* rhombohedral Zn₂SnSiO₆ (space group R3): PBEsol formation energy -1.87 eV atom⁻¹
* cubic MoMnIrSi (space group F-43m): r2SCAN d ln M/d ln V 1.75, hydrostatic bulk modulus 237 GPa
* monoclinic LiBa₂GaS₄ (space group P2₁/m): r2SCAN+rVV10 formation energy -1.85 eV atom⁻¹
* rhombohedral Fe₈Si (space group R-3), (0001) slab: r2SCAN γ_surf 2.67 J/m²
* tetragonal TiNb₅Mo₄Co₂ (space group I4mm): PBEsol electronic density of states near the Fermi level (within about 0.4 eV) 0.885 states/eV per atom, Voigt–Reuss–Hill shear modulus 62.06 GPa, Young's modulus (Voigt–Reuss–Hill average) 170.2 GPa, E_mix (ref. Ti₃Mo₂Co and Nb₃Mo₂Co, both P4/mmm) -16.91 meV per atom, νH 0.371, longitudinal acoustic velocity (polycrystalline average) 5.755 km/s
* tetragonal BaHCl (101)/tetragonal Ga₂AsP (100) [zincblende (110)] junction: r2SCAN+rVV10 with HSE06 band edges VBM of BaHCl relative to Ga₂AsP -2.78 eV, CBM of BaHCl relative to Ga₂AsP -0.11 eV
* AsTeSe (space group C2/m): r2SCAN+rVV10 bulk modulus 22 GPa
* La5CoAu2N (space group Cmc21): r2SCAN computed band gap with SOC 0.00 eV
* CsKPtBi2 (space group Pmma): r2SCAN shifted to the HSE06 gap with spin–orbit coupling na(589 nm) 3.14, refractive index along the b axis at 589 nm 2.53, index of refraction for c-polarized light (589 nm) 2.99
* rhombohedral Ir₂PdSn₄ (space group R-3m): r2SCAN volume per atom 20.6 Å³/atom
* orthorhombic YBiO₃ (space group Pnma), Bi antisite on the Y site (BiY), growth conditions giving the lowest defect formation energy: r2SCAN with HSE06 band edges (remark: further charges may be stable) ΔEf(q = 0) with the Fermi energy at the VBM 0.38 eV
* tetragonal Rb₂O₈IBr (space group I-4m2), 10 GPa: HSE06+BSE electron–hole binding energy of the lowest direct excitonic state 2.311 eV, excitation energy of the lowest-lying bright excitonic state 3.589 eV